Calculations on ordered Rb₁.₂₅Na₀.₇₅Te (space group Pm, No. 6) with Pollmann-Büttner model on r2SCAN+rVV10, with the ions' screening yield a binding energy of the direct exciton with the ions' screening of 0.0996 eV and a radius of the direct exciton with the ions' screening of 11.4 Å.